YSbSe3 (R-3, no. 148) by r²SCAN+rVV10 shifted to the HSE06 gap -> refractive index at 589 nm (across c) 4.24, refractive index at 589 nm (along c) 4.22
C19H15NO2S (P-1, no. 2) by r²SCAN+rVV10 shifted to the HSE06 gap -> refractive index at 589 nm (at 32° from a) 1.73, refractive index at 589 nm (at 16° from b) 1.95, refractive index at 589 nm (at 37° from c) 2.22
Ca2SiSe4 (P21/m, no. 11) by r²SCAN+rVV10 shifted to the HSE06 gap -> refractive index at 589 nm (along b) 2.51, refractive index at 589 nm (nearly perpendicular to the bc plane) 2.53, refractive index at 589 nm (at 6° from c) 2.56
Sr6Au(CN2)2N3 (P21212, no. 18) by r²SCAN shifted to the HSE06 gap -> refractive index at 589 nm (along a) 2.77, refractive index at 589 nm (along b) 2.25, refractive index at 589 nm (along c) 2.26
Li2PrCoH8 (P-3m1, no. 164) by r²SCAN shifted to the HSE06 gap -> refractive index at 589 nm (across c) 2.42, refractive index at 589 nm (along c) 2.44
C20H26N4 (P-1, no. 2) by r²SCAN+rVV10 shifted to the HSE06 gap -> refractive index at 589 nm (at 54° from a) 1.65, refractive index at 589 nm (at 20° from b) 1.74, refractive index at 589 nm (at 41° from a) 1.86
CuSb2F8 (C2/m, no. 12) by r²SCAN+rVV10 shifted to the HSE06 gap -> refractive index at 589 nm (at 43° from c) 1.63, refractive index at 589 nm (along b) 1.66, refractive index at 589 nm (at 26° from a) 1.81
Ba5Cr5O14 (C2/m) by r²SCAN+U shifted to the HSE06 gap -> refractive index at 589 nm (along b) 2.10, refractive index at 589 nm (at 31° from a) 2.11, refractive index at 589 nm (at 32° from c) 2.74
LaY2TaO7 (Cmcm, no. 63) by r²SCAN shifted to the HSE06 gap -> refractive index at 589 nm (along a) 2.06, refractive index at 589 nm (along b) 2.05, refractive index at 589 nm (along c) 2.01
Cd5TeSe4 (P3m1, no. 156) by r²SCAN+rVV10 shifted to the HSE06 gap -> refractive index at 589 nm (across c) 2.70, refractive index at 589 nm (along c) 2.75
BaPm2F8 (C2/m, no. 12) by r²SCAN shifted to the HSE06 gap -> refractive index at 589 nm (at 32° from c) 1.55, refractive index at 589 nm (at 21° from a) 1.56, refractive index at 589 nm (along b) 1.57
PaCmO4 (R-3m, no. 166) by r²SCAN shifted to the HSE06 gap -> refractive index at 589 nm (across c) 2.21, refractive index at 589 nm (along c) 2.28